DFT results

1. Si6C3Sn2Ge [Fmm2]: r2SCAN meta-GGA volume of the conventional unit cell 856.3 Å³, number of atoms in the cell 48
2. scandium aluminate [No. 155]: DFT (PBEsol) unit-cell volume (hexagonal axes, Z = 6) 302.6 Å³, volume per atom 10.09 Å³